Computed values

Calculations on FeCoF6 in R-3 with r2SCAN meta-GGA yield a volume of the conventional unit cell (hexagonal axes, 24 atoms) of 299.0 Å³ and a volume per atom of 12.46 Å³.
With GGA-PBEsol, we obtain for Sr2PbO4-type cadmium stannate a volume of the conventional unit cell (14 atoms) of 176.9 Å³.
Calculations on tin monosulfide (SnS) in Pm-3m with GGA-PBEsol yield a volume of the conventional unit cell of 42.08 Å³, a number of atoms in the cell of 2 and a volume per atom of 21.04 Å³.
Calculations on In3AlB2N6 in Cm with GGA-PBEsol yield a volume of the conventional unit cell of 264.3 Å³ and a number of formula units Z of 2.
Calculations on Mg2STe in P1 with r2SCAN meta-GGA yield a volume of the conventional unit cell of 442.3 Å³, a number of atoms in the cell of 16 and a volume per atom of 27.65 Å³.
Calculations on In2Ga4PAs5 in Pmm2 with HSE06 hybrid DFT yield a volume of the conventional unit cell of 290.5 Å³, a number of atoms in the cell of 12 and a volume per atom of 24.21 Å³.
Calculations on Mn6Al2GaSi3 in Immm with MACE-MPA-0 (machine-learned potential) yield a volume of the conventional unit cell (24 atoms) of 298.7 Å³.
Calculations on Sn3Ge2SiN8 in C2/m with PET-OMat-S (machine-learned potential) yield a volume of the conventional unit cell of 324.3 Å³, a number of atoms in the cell of 28 and a volume per atom of 11.58 Å³.
With PET-MAD-S 1.6 (machine-learned potential), we obtain for zinc-blende indium phosphide a volume of the conventional unit cell of 205.7 Å³ and a number of atoms in the cell of 8.
With PET-OMat-S (machine-learned potential), we obtain for Ag3AsS4 in Pmn21 a volume of the conventional unit cell of 371.6 Å³ and a number of formula units Z of 2.
Calculations on Mn2CoInN in P4/mmm with SevenNet-l3i5 (machine-learned potential) yield a volume of the conventional unit cell (5 atoms) of 59.74 Å³ and a volume per atom of 11.95 Å³.
With r2SCAN meta-GGA, we obtain for Sc2OsB2 in Cmmm a volume of the conventional unit cell (Z = 2) of 127.5 Å³.